Simulation summary

La2Rh3Si(10-11) surface (space group R-3m)
functional: RPBE
non-dissociative N2 adsorption energy with the RPBE functional: -0.81 eV